Simulation summary

Q: What does r2SCAN meta-GGA give for NiPd6Rh (No. 123)?
A: The magnetization M is 0.6 μB per atom.

Task: estimate the r2SCAN+U result for La2MgO6V (No. 14).
Answer: enthalpy of formation -3.4 eV atom⁻¹